Calculated properties

Crystal; Space group; Functional; Result; measured
Mn₂Si; #194; r2SCAN meta-GGA; "energy above the convex hull 90 meV/atom; cohesive energy 3.97 eV atom⁻¹; N(E_F) 0.34 per eV per atom; bare linear specific-heat coefficient γ_b 2.43 mJ/(mol K²); mass per unit volume 6.05 g cm⁻³"; Mn2Si (phase not stated): density 6.2 g/cm³ (288 K)
Hg₂RbF₈; #12; r²SCAN+rVV10; "energy above the convex hull 69 meV/atom; cohesive energy 2.37 eV atom⁻¹; N(E_F) 0.77 per eV per atom; bare linear specific-heat coefficient γ_b 20.0 mJ/(mol K²); mass per unit volume 5.21 g cm⁻³; E_form (SOC) -1.530 eV atom⁻¹"; -
Pd₆FeCr; #123; r2SCAN meta-GGA; "energy above the convex hull 16 meV/atom; cohesive energy 4.24 eV atom⁻¹; N(E_F) 0.93 per eV per atom; bare linear specific-heat coefficient γ_b 17.52 mJ/(mol K²); mass per unit volume 10.61 g cm⁻³"; -
TaCuAu; P-6m2; r2SCAN meta-GGA; "energy above the convex hull 85 meV/atom; cohesive energy 5.12 eV atom⁻¹; N(E_F) 0.30 per eV per atom; bare linear specific-heat coefficient γ_b 2.16 mJ/(mol K²); mass per unit volume 15.91 g cm⁻³; E_form (SOC) -0.056 eV atom⁻¹"; -
HfTi2Ni9; P4/mmm; r2SCAN meta-GGA; "energy above the convex hull 27 meV/atom; cohesive energy 5.25 eV atom⁻¹; N(E_F) 0.16 per eV per atom; bare linear specific-heat coefficient γ_b 4.7 mJ/(mol K²); mass per unit volume 9.41 g cm⁻³; E_form (SOC) -0.452 eV atom⁻¹"; -
Sr3CaMg8; R3m; r2SCAN meta-GGA; "energy above the convex hull 7 meV/atom; cohesive energy 1.87 eV atom⁻¹; N(E_F) 0.75 per eV per atom; bare linear specific-heat coefficient γ_b 21.1 mJ/(mol K²); mass per unit volume 2.24 g cm⁻³"; -
Co₄TiY; #216; r2SCAN meta-GGA; "energy above the convex hull 132 meV/atom; cohesive energy 4.71 eV atom⁻¹; N(E_F) 0.72 per eV per atom; bare linear specific-heat coefficient γ_b 10.20 mJ/(mol K²); mass per unit volume 7.37 g cm⁻³"; -
Fe₄TiSc; #216; r2SCAN meta-GGA; "energy above the convex hull 0.0 meV/atom; cohesive energy 4.78 eV atom⁻¹; N(E_F) 0.41 per eV per atom; bare linear specific-heat coefficient γ_b 5.76 mJ/(mol K²); mass per unit volume 6.27 g cm⁻³"; -
BeScB₁₄; #74; r2SCAN meta-GGA; "energy above the convex hull 0.0 meV/atom; cohesive energy 6.14 eV atom⁻¹; N(E_F) 0.08 per eV per atom; bare linear specific-heat coefficient γ_b 3.0 mJ/(mol K²); mass per unit volume 2.87 g cm⁻³"; -
HfSc₂YP₄; #10; r2SCAN meta-GGA; "energy above the convex hull 26 meV/atom; cohesive energy 5.68 eV atom⁻¹; N(E_F) 0.20 per eV per atom; bare linear specific-heat coefficient γ_b 3.76 mJ/(mol K²); mass per unit volume 5.14 g cm⁻³; E_form (SOC) -1.665 eV atom⁻¹"; -
GaRhZrMg; #216; r2SCAN meta-GGA; "energy above the convex hull 100 meV/atom; cohesive energy 4.52 eV atom⁻¹; N(E_F) 0.54 per eV per atom; bare linear specific-heat coefficient γ_b 5.04 mJ/(mol K²); mass per unit volume 7.04 g cm⁻³"; -
CuMnSrGe₂; #119; r2SCAN meta-GGA; "energy above the convex hull 12 meV/atom; cohesive energy 3.79 eV atom⁻¹; N(E_F) 0.21 per eV per atom; bare linear specific-heat coefficient γ_b 2.45 mJ/(mol K²); mass per unit volume 6.00 g cm⁻³"; -
TiCrMn₂Te₆; #146; r²SCAN+rVV10; "energy above the convex hull 57 meV/atom; cohesive energy 3.60 eV atom⁻¹; N(E_F) 0.35 per eV per atom; bare linear specific-heat coefficient γ_b 8.3 mJ/(mol K²); mass per unit volume 6.23 g cm⁻³; E_form (SOC) -0.536 eV atom⁻¹"; -
InCuRhSr; #160; r2SCAN meta-GGA; "energy above the convex hull 67 meV/atom; cohesive energy 3.72 eV atom⁻¹; N(E_F) 0.54 per eV per atom; bare linear specific-heat coefficient γ_b 5.08 mJ/(mol K²); mass per unit volume 6.52 g cm⁻³"; -
Ni2AlO4; Fd-3m; r2SCAN meta-GGA; "energy above the convex hull 57 meV/atom; cohesive energy 5.33 eV atom⁻¹; N(E_F) 0.52 per eV per atom; bare linear specific-heat coefficient γ_b 8.54 mJ/(mol K²); mass per unit volume 5.23 g cm⁻³"; -
Cu₄Pd₁₅Fe; #123; r2SCAN meta-GGA; "energy above the convex hull 16 meV/atom; cohesive energy 4.17 eV atom⁻¹; N(E_F) 0.97 per eV per atom; bare linear specific-heat coefficient γ_b 45.8 mJ/(mol K²); mass per unit volume 11.15 g cm⁻³"; -
RuMnVSi; #216; r2SCAN meta-GGA; "energy above the convex hull 3 meV/atom; cohesive energy 5.26 eV atom⁻¹; N(E_F) 0.16 per eV per atom; bare linear specific-heat coefficient γ_b 1.48 mJ/(mol K²); mass per unit volume 8.16 g cm⁻³"; -
RuZrB₄; #65; r2SCAN meta-GGA; "energy above the convex hull 30 meV/atom; cohesive energy 6.78 eV atom⁻¹; N(E_F) 0.25 per eV per atom; bare linear specific-heat coefficient γ_b 3.54 mJ/(mol K²); mass per unit volume 6.86 g cm⁻³"; -
InPd₆Sr₂Sb; #12; r2SCAN meta-GGA; "energy above the convex hull 104 meV/atom; cohesive energy 3.92 eV atom⁻¹; N(E_F) 0.46 per eV per atom; bare linear specific-heat coefficient γ_b 10.8 mJ/(mol K²); mass per unit volume 7.68 g cm⁻³; E_form (SOC) -0.601 eV atom⁻¹"; -
MgCa₂SbN; #123; r2SCAN meta-GGA; "energy above the convex hull 34 meV/atom; cohesive energy 3.76 eV atom⁻¹; N(E_F) 0.007 per eV per atom; bare linear specific-heat coefficient γ_b 0.085 mJ/(mol K²); mass per unit volume 3.86 g cm⁻³; E_form (SOC) -1.113 eV atom⁻¹"; -
BaNa₃Si₃; #176; r2SCAN meta-GGA; "energy above the convex hull 24 meV/atom; cohesive energy 2.96 eV atom⁻¹; N(E_F) 0.37 per eV per atom; bare linear specific-heat coefficient γ_b 6.02 mJ/(mol K²); mass per unit volume 2.38 g cm⁻³"; -
Bi₃SnAg₄Ba₂; #115; r²SCAN+rVV10; "energy above the convex hull 24 meV/atom; cohesive energy 3.28 eV atom⁻¹; N(E_F) 0.32 per eV per atom; bare linear specific-heat coefficient γ_b 7.7 mJ/(mol K²); mass per unit volume 8.55 g cm⁻³; E_form (SOC) -0.452 eV atom⁻¹"; -
Pt₄Mg₂SrGe₄; #121; r2SCAN meta-GGA; "energy above the convex hull 36 meV/atom; cohesive energy 4.66 eV atom⁻¹; N(E_F) 0.32 per eV per atom; bare linear specific-heat coefficient γ_b 8.4 mJ/(mol K²); mass per unit volume 9.31 g cm⁻³; E_form (SOC) -0.692 eV atom⁻¹"; -
Pa2F9; I-43m; r2SCAN meta-GGA; "energy above the convex hull 0.0 meV/atom; cohesive energy 6.01 eV atom⁻¹; N(E_F) 0.65 per eV per atom; bare linear specific-heat coefficient γ_b 16.9 mJ/(mol K²); mass per unit volume 6.81 g cm⁻³; E_form (SOC) -4.143 eV atom⁻¹"; density 6.83 g/cm³ (bcc)